First-principles data

When orthorhombic phosphorus sesquisulfide (Pnma, No. 62) is calculated with hybrid DFT (HSE06), the calculated band gap is 3.24 eV.

When monoclinic La6Ru2Ag (C2/m, No. 12) is calculated with DFT (r2SCAN) (remark: metallic, and in good metals electrons carry most of the heat), the B/G is 2.32, the longitudinal sound velocity v_L is 3.00 km s⁻¹, the v_t is 1.57 km s⁻¹, the v_m is 1.75 km s⁻¹, the Debye temperature (Θ_D) is 172 K and the minimum lattice contribution to the thermal conductivity is 0.37 W m-1 K-1.

We ran r2SCAN with spin–orbit coupling on rhombohedral aluminum carbide and found that its intrinsic S at 900 K is -655 uV/K.

We ran Boltzmann equation in PET-MAD, on a structure that the potential relaxed and DFT didn't on orthorhombic AgAl3Sb2Te2 (Pmc2_1, No. 26) (temperature: 300) and found that its wave-like tunneling fraction of κ_L at 300 K from the Boltzmann transport equation with a machine learning potential is 2.29 %, its 4ph share of the total scattering rate of heat-carrying phonons at 300 K (phonon BTE with an ML potential) is 17.1 %, its phonon MFP at 50% of cumulative κ_L at 300 K from the Boltzmann transport equation with an MLIP is 50.6 nm, its κ_lat (a axis, 300 K, MLIP-BTE) is 5.51 W m-1 K-1, its κ_lat along the b axis at 300 K from the phonon Boltzmann equation with a machine-learned potential is 1.91 W m-1 K-1 and its c-axis κ_lat at 300 K from Boltzmann transport with a machine-learned force field is 4.30 W m-1 K-1.

When BeSiP2 (I-42d) is calculated with r2SCAN+rVV10, the theoretical density is 2.48 g cm⁻³, the decomposition energy (negative if stable) is -153 meV per atom and the cohesive energy is 4.40 eV/atom.

When hexagonal Sc3Cu3SiGe2 (P-62m, No. 189) is calculated with DFT (r2SCAN), the E_form is -0.72 eV/atom.

When tetragonal La2MgPd3Al4 (P-4m2, No. 115) is calculated with DFT (r2SCAN), the shortest Pd–Al distance is 2.52 angstrom, the shortest Mg–Al distance is 2.70 angstrom and the shortest La–Al distance is 3.31 angstrom.

When LaAlO (P4/nmm) (-1% biaxial strain in the (001) plane) is calculated with DFT (r2SCAN), the electronic density of states near the Fermi level (within about 0.2 eV) is 0.499 states/eV per atom, the E_strained − E_unstrained is 1.903 meV per atom and the mean in-plane stress σ_∥ (positive = tensile) is -1.198 GPa.

When SrO3 (Aea2) is calculated with DFT (r2SCAN), the position of the strongest infrared absorption band is 208 cm-1, the intensity of the strongest IR band is 162 km/mol, the total IR intensity is 772 km/mol and the maximum polar-mode LO frequency ω_LO is 917 cm-1.

When cubic Mg6HfO8 (Fm-3m, No. 225) (for T = 600 K) is calculated with DFT (r2SCAN), the ω at 50% κ_ph accumulation is 88 cm-1 and the ω at 90% κ_ph accumulation is 258 cm-1.

When the rhombohedral Sn4GeTe4Se (10-17) surface (R3m, No. 160) is calculated with DFT (r2SCAN), the γ_surf is 0.23 J m⁻².

We ran DFT (r2SCAN) on the monoclinic Ca6Cu2Sn7 (100) surface (C2/m, No. 12) (Ca-terminated, with Sn beneath) and found that its Ca surface-atom displacement along the outward normal, referenced to the slab center is -0.41 angstrom.